Simulation summary

r²SCAN gives cubic Cd1 S4 Sc2 in No. 227 a unit cell volume of 1249 Å³ and a number of atoms in the cell of 56.
r²SCAN gives orthorhombic La1 Ru3 Si2 in No. 74 a unit cell volume of 396.2 Å³ and a number of atoms in the cell of 24.
r2SCAN+rVV10 predicts that monoclinic O7 Ti2 W1 in No. 11 has a unit cell volume (20 atoms) of 233.4 Å³ and a volume per atom of 11.67 Å³.
r²SCAN predicts that cubic lithium hydride in No. 225 has a unit cell volume (8 atoms) of 64.56 Å³.
PBEsol predicts that hexagonal B8 Pb2 Sc2 Zr3 in No. 187 has a unit cell volume (15 atoms) of 195.3 Å³.
r²SCAN predicts that orthorhombic Au1 Cu4 Hg1 S8 Sb2 in No. 38 has a unit cell volume (32 atoms) of 681.9 Å³ and a volume per atom of 21.31 Å³.
r2SCANh predicts that rhombohedral Ba3 O8 Ta2 in No. 166 has a unit cell volume (hexagonal axes, Z = 3) of 679.4 Å³.
r2SCAN+rVV10 gives triclinic Ni1 Se5 Zr1 in No. 2 a unit cell volume (70 atoms) of 1605 Å³.
r²SCAN predicts that tetragonal CsAuBr₃ perovskite has a unit cell volume (Z = 4) of 698.6 Å³ and a volume per atom of 34.93 Å³.
PET-OMAD-S (machine-learned potential) predicts that Heusler YPd₂In has a unit cell volume of 299.1 Å³, a number of formula units Z of 4 and a volume per atom of 18.70 Å³.
r2SCAN+U gives Ni4Ta2O9 in P-3c1 a unit cell volume of 318.0 Å³ and a number of formula units Z of 2.
PET-OMat-S (machine-learned potential) predicts that tetragonal Ce4 Cu1 Ga6 Pd8 Pt1 in No. 121 has a unit cell volume of 762.0 Å³ and a number of atoms in the cell of 40.
r²SCAN predicts that Sr2MgAu4Ge3 in P-4m2 has a unit cell volume of 217.2 Å³ and a number of formula units Z of 1.
PET-OMat-S (machine-learned potential) predicts that FeB-type YNi has a unit cell volume (Z = 4) of 161.3 Å³.
SOGGA predicts that hexagonal Al1 La2 O6 Sc1 in No. 187 has a unit cell volume of 172.7 Å³, a number of atoms in the cell of 10 and a volume per atom of 17.27 Å³.
r2SCAN+rVV10 predicts that orthorhombic bismuth trioxide in No. 60 has a unit cell volume (Z = 4) of 340.8 Å³.
PBEsol gives ScPtPdZn in I-4m2 a unit cell volume (8 atoms) of 122.3 Å³.
PBEsol gives cubic cesium hexabromotungstate(IV) in No. 225 a unit cell volume of 1175 Å³ and a number of atoms in the cell of 36.
r²SCAN gives monoclinic Ba1 N4 W1 Zr1 in No. 12 a unit cell volume of 474.0 Å³ and a number of atoms in the cell of 28.
r2SCAN+U predicts that monoclinic Cr1 O7 P2 in No. 4 has a unit cell volume (80 atoms) of 940.0 Å³.
PBEsol gives tetragonal Nb1 O6 Sr2 Ti1 in No. 87 a unit cell volume of 247.2 Å³ and a number of atoms in the cell of 20.
r²SCAN gives Hf3NiAl3Si2 in P-62m a unit cell volume (Z = 1) of 143.5 Å³ and a volume per atom of 15.95 Å³.
r2SCAN+rVV10 gives NaCsSe in P4/nmm a unit cell volume (Z = 2) of 222.3 Å³ and a volume per atom of 37.05 Å³.
r2SCAN+D4 gives Cu2IBr in P3m1 a unit cell volume (4 atoms) of 97.08 Å³.